Simulation summary

- TlOsBr6 (C2/c): r2SCAN+rVV10 net magnetization 0.00 μB per atom
- C1 Fe2 Ru1 Zn1 (P4/mmm, #123): mBEEF net magnetization 0.85 μB per atom
- B2 Co5 Mg1 Y2 (P4/mbm, #127): r²SCAN net magnetization 0.03 μB per atom
- Ag9 Al1 Ru10 Sc10 Zr5 (I4, #79): r²SCAN net magnetization 0.00 μB per atom
- Sc3ZnO (P63/m): r²SCAN net magnetization 0.20 μB per atom
- Eu2AuGe (Fm-3m), +0.75% shear strain between [001] and [110]: LDA (VWN) net magnetization 3.37 μB per atom
- Cu1 H6 O6 Sr2 (P21/c, #14): r2SCAN+rVV10 (remark: the magnetic order is undecided) net magnetization 0.00 μB per atom
- C1 Fe1 Sc1 (P42/mmc, #131): r²SCAN net magnetization 0.00 μB per atom
- Ac1 F12 Rb2 Zn3 (R-3m, #166): r²SCAN net magnetization 0.06 μB per atom
- Mn5Co6Ga (Cmmm): r²SCAN net magnetization 1.67 μB per atom
- Ni1 Pt4 V1 (Cmmm, #65): r²SCAN net magnetization 0.17 μB per atom
- CrPd9Cu2 (P4/mmm): r²SCAN net magnetization 0.00 μB per atom